First-principles data

Q: What does r2SCAN+rVV10 shifted to the HSE06 gap give for Sr2IBrF2 (P4mm)?
A: The long-wavelength refractive index is 1.83, the high-frequency dielectric constant is 3.33, the refractive index at 589 nm is 1.86, the optical birefringence (λ → ∞) is 0.036, the birefringence at a wavelength of 589 nm is 0.039 and the Abbe number is 36.